Compound, Functional, Remark, Ec − EF at the interface [eV], EF − Ev at the interface [eV]
CaGe₂O₅(101̄) (P1̄) covered by Co₂Si(100) (Pnma), r2SCAN+rVV10 with HSE06 band edges, this method failed a lab check: a barrier's change between two metals on one substrate, 1.83, 2.84
Pd/InGaAs₂(110) stack, r2SCAN with HSE06 band edges, this method failed a lab check: a barrier's change between two contacts on one III–V crystal; this method failed a lab check: a barrier's change between two nitrides or other such compounds on Si or Ge, 0.0690, 0.450